Computed values

BaCe2O2N2 (#166) was studied in r2SCAN meta-GGA, where its unit cell volume (hexagonal axes) equals 348.0 Å³, its number of atoms in the cell equals 21 and its volume per atom equals 16.57 Å³. ordered CdS0.5Se0.5 (#166) was studied in PET-OMAD-S (machine-learned potential), where its unit-cell volume (hexagonal axes) equals 252.4 Å³ and its number of atoms in the cell equals 12. Cu2MgCl4 (Fmm2) was studied in BEEF-vdW, where its unit cell volume (Z = 4) equals 673.0 Å³. Within DFT (PBE), Nb6Ni7Ga6 intermetallic (#115) is found to have a volume of the conventional unit cell of 292.0 Å³ and a number of atoms in the cell of 19. scheelite-type AgO4I was studied in DFT-LDA, where its unit cell volume equals 301.2 Å³ and its number of formula units Z equals 4. Within r²SCAN+U+rVV10, barium strontium manganese chloride (BaSr2MnCl8) (#10) is found to have a volume of the conventional unit cell (Z = 1) of 360.6 Å³. Within r²SCAN+rVV10, magnesium zinc sulfide (MgZn4S5) (#82) is found to have a volume of the conventional unit cell of 399.0 Å³ and a number of formula units Z of 2. chalcopyrite CdSnP2 was studied in HSE06 hybrid DFT, where its unit cell volume (Z = 4) equals 407.8 Å³. Fe2P-type Pd2Ge was studied in PET-OMat-S (machine-learned potential), where its unit cell volume equals 138.7 Å³, its number of atoms in the cell equals 9 and its volume per atom equals 15.41 Å³. SnHfSi2O8 (P-1) was studied in DFT (PBE), where its unit cell volume (Z = 1) equals 121.6 Å³ and its volume per atom equals 10.13 Å³. Within DFT (PBEsol), tantalum tin arsenide (Ta6Sn2As) (#189) is found to have a conventional cell volume (Z = 1) of 162.1 Å³. Within PET-OMat-S (machine-learned potential), MoCu5 intermetallic (#8) is found to have a unit-cell volume of 151.6 Å³ and a number of atoms in the cell of 12. niobium nickel boride (NbNi2B2) (#139) was studied in r2SCAN meta-GGA, where its volume of the conventional unit cell equals 96.50 Å³ and its number of formula units Z equals 2. Co2RhAl (Immm) was studied in PET-OMat-S (machine-learned potential), where its cell volume V (8 atoms) equals 99.23 Å³. Within HSE06 hybrid DFT, MoRu3 intermetallic (#194) is found to have a volume of the conventional unit cell of 109.6 Å³ and a number of atoms in the cell of 8. Within HSE06+D3, copper mercury indium telluride (CuHgInTe3) (#20) is found to have a cell volume (Z = 4) of 730.1 Å³ and a volume per atom of 30.42 Å³. Zn3In2O4 (I-4m2) was studied in r2SCAN meta-GGA, where its volume of the conventional unit cell (Z = 2) equals 280.6 Å³. SrSmCoO4 (Cmcm) was studied in PBE+U, where its unit cell volume (28 atoms) equals 348.0 Å³. Within r²SCAN+D4, Ge2TeSe (#26) is found to have a unit cell volume of 211.4 Å³ and a number of formula units Z of 2. Within r2SCAN meta-GGA, Mn2FeAl3 intermetallic (#123) is found to have a cell volume (Z = 1) of 79.56 Å³ and a volume per atom of 13.26 Å³. Within CHGNet 0.3.0+D3(BJ) (machine-learned potential), WMoSSe3 (P3m1) is found to have a unit cell volume of 115.2 Å³, a number of atoms in the cell of 6 and a volume per atom of 19.20 Å³. Within HSEsol+SOC, BaMg2AuCd intermetallic (#107) is found to have a unit-cell volume (10 atoms) of 266.1 Å³. Within SOGGA, TiTaW4 intermetallic (#216) is found to have a volume of the conventional unit cell of 405.1 Å³ and a number of atoms in the cell of 24. strontium magnesium selenide (Sr2MgSe3) (#71) was studied in r2SCAN meta-GGA, where its unit cell volume equals 329.7 Å³ and its number of atoms in the cell equals 12.